First-principles data

We ran r2SCAN on CoGeTi [P-62m] and found that its lightness in the CIE L*a*b* color space is 79, its CIELAB a* is 2, its b* value is -1 and its colour coordinate C* (CIELAB) is 2.